| compound | symmetry | theory | remark | result |
|---|---|---|---|---|
| monoclinic Au$_{2}$Ni$_{2}$La$_{3}$ | C2/m | PET-OMat-S (machine-learned potential) | - | cell volume V 338.1 Å³; number of formula units Z 2 |
| orthorhombic Li$_{2}$CsSb | Pmmn | DFT-PBE | - | cell volume V 258.7 Å³; number of formula units Z 2 |
| tetragonal barium hexafluorophosphate | P$\bar{4}$m2 | r2SCAN+rVV10 | - | cell volume V 220.8 Å³; number of formula units Z 1 |
| monoclinic NiSrP$_{2}$O$_{7}$ | P2$_{1}$/c | r2SCAN+U | - | cell volume V (Z = 4) 552.2 Å³ |
| rhombohedral ordered CdAl$_{0.75}$Ga$_{0.25}$AsS | R3m | DFT-HSE06 | - | cell volume V (hexagonal axes, 48 atoms) 1151 Å³ |
| rhombohedral Ni$_{3}$CoSi$_{4}$ | R3 | MACE-MPA-0 (machine-learned potential) | - | cell volume V (hexagonal axes, Z = 3) 265.2 Å³ |
| rhombohedral Y$_{7}$H$_{2}$O$_{7}$F$_{5}$ | R3 | DFT-r2SCAN | - | cell volume V (hexagonal axes, Z = 6) 1639 Å³ |
| CsMnFeO6 | P-31m | PET-OMat-S (machine-learned potential) | not the ground state | cell volume V (Z = 2) 294.0 Å³ |
| monoclinic MnLi$_{5}$O$_{6}$ | C2/m | r2SCAN+U | - | cell volume V 200.4 Å³; number of atoms in the cell 24; volume per atom 8.350 Å³ |
| tetragonal ZrMgBaSe$_{4}$ | P4/nbm | DFT-PBEsol | - | cell volume V 433.7 Å³; number of atoms in the cell 14 |
| rhombohedral PtMgO$_{3}$ | R3c | DFT-r2SCAN | - | cell volume V (hexagonal axes) 315.0 Å³; number of atoms in the cell 30; volume per atom 10.50 Å³ |
| triclinic TcCuO$_{4}$Br | P$\bar{1}$ | DFT-r2SCAN | - | cell volume V (14 atoms) 242.5 Å³; volume per atom 17.32 Å³ |
| rhombohedral Bi | R-3m | PW91 | - | cell volume V (hexagonal axes, 6 atoms) 223.5 Å³ |
| Cu2RhTiO6 | P-1 | DFT-r2SCAN | - | cell volume V (Z = 4) 419.2 Å³; volume per atom 10.48 Å³ |
| tetragonal Al$_{2}$ScBiO$_{6}$ | I$\bar{4}$2m | PET-OMAD-S+D3(BJ) (machine-learned potential) | - | cell volume V (20 atoms) 196.4 Å³ |
| MgCd3Hg2Se2Te4 | P1 | PET-OMat-S (machine-learned potential) | - | cell volume V 406.1 Å³; number of formula units Z 1 |
| triclinic TaMnBaO$_{5}$ | P$\bar{1}$ | r2SCAN+U | - | cell volume V 404.5 Å³; number of atoms in the cell 32 |
| tetragonal Zn$_{2}$Cu$_{2}$Ca | I4/mmm | DFT-HSE06 | - | cell volume V (10 atoms) 182.0 Å³ |
| orthorhombic Al$_{7}$Cu | Cmmm | DFT-PBE | - | cell volume V (16 atoms) 253.3 Å³ |
| hexagonal GeSiBr | P6$_{3}$/mmc | rev-vdW-DF2 | - | cell volume V 312.6 Å³; number of atoms in the cell 12; volume per atom 26.05 Å³ |
| rhombohedral InAu$_{3}$Sc$_{4}$ | R$\bar{3}$m | r2SCAN+SOC | - | cell volume V (hexagonal axes) 479.1 Å³; number of atoms in the cell 24 |
| Fe3CuN | Pm-3m | DFT-r2SCAN | - | cell volume V 54.20 Å³; number of atoms in the cell 5; volume per atom 10.84 Å³ |
| VAl2Fe | Cmme | DFT-PBEsol | - | cell volume V (16 atoms) 205.9 Å³ |
| rhombohedral Al$_{4}$Ag$_{3}$ | R$\bar{3}$m | DFT-PBEsol | - | cell volume V (hexagonal axes) 342.3 Å³; number of atoms in the cell 21 |